Task: estimate the GGA-PBEsol result for Tl<sub>2</sub>AgSb [Amm2, No. 38].
Answer: cell volume V 221.2 Å³ and number of formula units Z 2

Q: What does r²SCAN give for Ni<sub>3</sub>Pd [P6<sub>3</sub>/mmc, No. 194]?
A: The cell volume V (8 atoms) is 94.16 Å³ and the volume per atom is 11.77 Å³.

Task: estimate the r²SCAN result for TiNb<sub>2</sub>C<sub>3</sub> [P-3m1, No. 164].
Answer: cell volume V 65.40 Å³, number of atoms in the cell 6 and volume per atom 10.90 Å³

Q: What does r²SCAN+rVV10 give for NbNi<sub>2</sub>Zn<sub>3</sub> [P4/mmm, No. 123]?
A: The cell volume V is 77.09 Å³, the number of atoms in the cell is 6 and the volume per atom is 12.85 Å³.

Task: estimate the LDA result for Ti<sub>3</sub>Zn<sub>2</sub>Si [P4/mmm, No. 123].
Answer: cell volume V (Z = 1) 84.18 Å³

Task: estimate the r²SCAN result for Y<sub>2</sub>MgCo<sub>5</sub>Ni<sub>4</sub> [Cm, No. 8].
Answer: cell volume V 332.9 Å³, number of atoms in the cell 24 and volume per atom 13.87 Å³

Q: What does r²SCAN give for Hf<sub>3</sub>Sn [Pm-3n, No. 223]?
A: The cell volume V (8 atoms) is 172.7 Å³.

Task: estimate the r²SCAN result for Al<sub>5</sub>Ni<sub>4</sub> [I4/mmm, No. 139].
Answer: cell volume V (18 atoms) 223.7 Å³

Task: estimate the GGA-PBEsol result for half-Heusler ScNiSb.
Answer: cell volume V 219.9 Å³ and number of formula units Z 4

Task: estimate the GGA-PBEsol result for TaNiCuSi<sub>2</sub> [I-4m2, No. 119].
Answer: cell volume V (Z = 2) 128.5 Å³

Q: What does GGA-PBE give for RhPtCuAl<sub>3</sub> [P4mm, No. 99]?
A: The cell volume V (Z = 1) is 83.45 Å³.

Task: estimate the BEEF-vdW result for ZrTa<sub>2</sub>WC<sub>4</sub> [C2/m, No. 12].
Answer: cell volume V (16 atoms) 182.5 Å³

Task: estimate the r²SCAN result for ZnBe3Se4 [P-43m].
Answer: cell volume V (Z = 1) 148.3 Å³

Q: What does r²SCAN give for Ba3MoOSe4 [P-1]?
A: The cell volume V (72 atoms) is 2217 Å³ and the volume per atom is 30.79 Å³.

Task: estimate the PBE+D3(BJ) result for 1T-tin diselenide [P-3m1, No. 164].
Answer: cell volume V (Z = 1) 76.77 Å³ and volume per atom 25.59 Å³

Task: estimate the r²SCAN+rVV10 result for C<sub>24</sub>H<sub>28</sub>Co<sub>2</sub> [P-1, No. 2].
Answer: cell volume V (54 atoms) 464.9 Å³

Q: What does LDA give for GaAlPSb [R3m]?
A: The cell volume V (hexagonal axes, 12 atoms) is 286.6 Å³.

Q: What does r²SCAN give for Ta4RuC4 [I4/m]?
A: The cell volume V is 214.7 Å³ and the number of atoms in the cell is 18.

Q: What does r²SCAN give for Hf<sub>3</sub>AuC<sub>2</sub> [P6<sub>3</sub>/mmc, No. 194]?
A: The cell volume V (Z = 2) is 181.2 Å³.

Q: What does r²SCAN give for beta-silver tetraiodomercurate?
A: The cell volume V is 534.4 Å³ and the number of formula units Z is 2.

Q: What does BEEF-vdW give for Re2C [P63/mmc]?
A: The cell volume V (Z = 2) is 70.08 Å³ and the volume per atom is 11.68 Å³.

Q: What does GGA-PBEsol give for Mo<sub>4</sub>Pt<sub>3</sub>Cu [Cmm2, No. 35]?
A: The cell volume V (Z = 2) is 232.7 Å³.

Task: estimate the MACE-MPA-0 (machine-learned potential) result for BaNi2As2 [C2/m].
Answer: cell volume V (Z = 2) 204.4 Å³

Task: estimate the GGA-PBE result for WP (tungsten phosphide) [P-6m2, No. 187].
Answer: cell volume V (2 atoms) 29.35 Å³